Calculations on ZrTeSe4 (space group Cmc2_1, #36) with optB86b-vdW yield a volume of the conventional unit cell (Z = 4) of 666.5 Å³ and a volume per atom of 27.77 Å³.